DFT results

Ba2Pt3Zn6 (space group P-62m), (10-10) surface, 20.3 Å film
functional: r2SCAN+SOC
WF: 2.79 eV

FeMn3 (space group Amm2)
functional: DFT-r2SCAN
DOS at E_F: 0.96 per eV per atom

Ag4Al7 (space group Cm)
functional: DFT-r2SCAN
volume-normalised absorption cross-section of a small spherical particle in water over 400–700 nm: 8.3 μm²/μm³
volume-normalised absorption cross-section of a small spherical particle in water over 700–1350 nm: 1.7 μm²/μm³

La3O8Re (space group Cmcm)
functional: DFT-r2SCAN
main component V_zz of the EFG tensor at Re: 6.66 ×10²¹ V/m²
η_Q(Re): 0.43
magnitude of C_Q(Re): 312 MHz
highest NQR transition frequency for Re: 90.6 MHz

O3OsTl (space group R-3)
functional: r2SCAN+rVV10 shifted to the HSE06 gap
computed energy difference ΔE (absorption onset minus band gap): 0.07 eV
lowest photon energy with direct absorption coefficient α_dir ≥ 10 μm⁻¹: 2.25 eV
α at 589 nm (direct transitions only): 2.7 per μm
ideal solar cell efficiency η (thickness L = 0.5 μm, direct absorption): 20.7 %

Cl3H3LuN (space group P-1)
functional: r2SCAN+rVV10
computed smallest valence-to-conduction band separation at the same k-point: 5.42 eV

CoAuSn (space group I4/mmm), at 12 GPa
functional: PBEsol+DMFT
largest paramagnetic-state d-shell local moment at long times: 0.353 μB
largest instantaneous d-shell magnetic moment: 1.424 μB
quasi-particle mass in units of the bare band mass: 1.542

B2MoTi (space group Amm2)
functional: isotropic Eliashberg theory in r2SCAN
superconducting critical temperature T_c (isotropic Migdal–Eliashberg, r2SCAN, with any spin–orbit coupling correction): 0.0 K